{"formula": "diopside (CaMgSi2O6)", "xc": "r²SCAN+U, scaled to measurement", "Mn²⁺ emission energy (r2SCAN+U) [eV]": 1.80}